Compound & Symmetry & Case & Functional & Result \\
\hline
double perovskite strontium copper tungstate(001) slab & - & terminated by half a plane of Sr, with O beneath & DFT-r2SCAN & shift of the outer Sr atoms toward the vacuum, relative to the slab midplane -0.48 angstrom \\
GaGe2As & R3m & - & DFT-r2SCAN & modulus of rigidity (G) 51 GPa; modulus of elasticity 123 GPa \\
RbInIBr & P4/mmm & - & DFT-HSE06 & computed VBM–CBM gap 2.27 eV \\
Sc3Ir2Hg3 & P-62m & - & vdW-DF-cx & computed VBM–CBM gap 0.00 eV \\